Computed values

## MoGaAs [#107]
MACE-MPA-0 (machine-learned potential) results
unit cell volume: 92.09 Å³
number of formula units Z: 2